First-principles data

Ga2 S3 [R3̄c]
functional: DFT-PBE
cell volume (hexagonal axes, Z = 6): 562.0 Å³

Ca1 P2 Ru2 [I4/mmm]
functional: HISS
unit-cell volume (Z = 2): 156.6 Å³
volume per atom: 15.66 Å³

BaBiCuS3 [Cmcm]
functional: DFT (r2SCAN)
volume of the unit cell (24 atoms): 578.5 Å³

Hg2Br3I [Cm]
functional: DFT (LDA)
unit cell volume: 361.7 Å³
number of atoms in the cell: 12

Al3 N4 Sc1 [Amm2]
functional: r²SCAN+rVV10
unit cell volume: 181.9 Å³
number of formula units Z: 2

C1b MnRhSb
functional: DFT (r2SCAN)
unit cell volume (Z = 4): 227.0 Å³

Mn1 O4 Pb2 [P4̄2₁c]
functional: rVV10
unit cell volume (Z = 8): 875.8 Å³
volume per atom: 15.64 Å³

hexagonal La2O3 [P-3m1]
functional: hybrid DFT (HSE06)
cell volume V: 81.70 Å³
number of atoms in the cell: 5

Sn1 Y1 Zr1 [P4/nmm]
functional: DFT (r2SCAN)
unit cell volume: 157.8 Å³
number of atoms in the cell: 6
volume per atom: 26.30 Å³

C1 Ga1 Ta3 [Cmcm]
functional: HSE03
volume of the unit cell: 292.0 Å³
number of formula units Z: 4

As4 Ga3 In1 [P4̄m2]
functional: DFT (LDA)
volume of the unit cell: 186.9 Å³
number of atoms in the cell: 8
volume per atom: 23.37 Å³

Be1 Hf1 Sn1 [P6̄m2]
functional: optB86b-vdW
cell volume (Z = 1): 52.08 Å³

Ag1 Cu1 Sr1 Te2 [I4̄m2]
functional: PET-OMat-S (machine-learned potential)
conventional cell volume: 264.8 Å³
number of atoms in the cell: 10

chalcopyrite CuInSe₂ [I4̄2d]
functional: PET-OMat-S (machine-learned potential)
cell volume V: 405.7 Å³
number of formula units Z: 4

Mn1 Sn1 Sr1 [P4/nmm]
functional: DFT (r2SCAN)
unit cell volume: 168.4 Å³
number of atoms in the cell: 6

Co1 Fe2 Mn1 [P4mm]
functional: DFT-PBEsol
unit cell volume (Z = 1): 43.53 Å³

Fe5 Ni2 [I4/mmm]
functional: DFT (r2SCAN)
unit cell volume: 162.1 Å³
number of formula units Z: 2

Cs2K2CdP2 [R-3m]
functional: optB88-vdW
conventional cell volume (hexagonal axes): 838.9 Å³
number of atoms in the cell: 21

C5Ge4Si7 [Pm]
functional: DFT-PBEsol
unit cell volume (16 atoms): 230.7 Å³

As2 Ga3 Sb1 [Imm2]
functional: DFT-PBEsol
unit cell volume: 294.3 Å³
number of formula units Z: 2

NbS2 [R-3m]
functional: GFN1-xTB (tight binding)
volume of the conventional unit cell (hexagonal axes, Z = 3): 144.4 Å³

Ag2AuGa4 [C2/m]
functional: DFT-PBEsol
conventional cell volume (Z = 2): 247.8 Å³

Rh3 Ta1 [R3̄m]
functional: r²SCAN+SOC
unit-cell volume (hexagonal axes): 173.0 Å³
number of formula units Z: 3
volume per atom: 14.42 Å³

B6 Sr1 [Pm3̄m]
functional: optB88-vdW
volume of the unit cell (Z = 1): 73.50 Å³

Mg4 Nb1 S5 [I4/m]
functional: MACE-MPA-0 (machine-learned potential)
unit cell volume: 351.0 Å³
number of atoms in the cell: 20
volume per atom: 17.55 Å³

Ca2 La1 N2 [R3̄m]
functional: r²SCAN+D3(BJ)
volume of the conventional unit cell (hexagonal axes): 327.9 Å³
number of formula units Z: 3

Cu1 Fr1 Pu1 Se3 [Cmcm]
functional: r²SCAN+rVV10
unit-cell volume (Z = 4): 708.5 Å³

SrRuSi2 [Cmcm]
functional: DFT (r2SCAN)
unit cell volume (16 atoms): 313.0 Å³

Zr2Pd4ZnAl [P-3m1]
functional: hybrid DFT (HSE06)
volume of the unit cell: 136.1 Å³
number of formula units Z: 1
volume per atom: 17.01 Å³

Ca2 Na1 O10 V3 [P4/mmm]
functional: MACE-MPA-0 (machine-learned potential)
cell volume: 201.1 Å³
number of atoms in the cell: 16

As1 P1 Zr1 [Pmc2₁]
functional: PET-OMat-S (machine-learned potential)
unit-cell volume: 217.2 Å³
number of atoms in the cell: 12
volume per atom: 18.10 Å³

O1 S1 Ti1 [P2₁2₁2]
functional: r²SCAN+rVV10
cell volume V (Z = 4): 166.6 Å³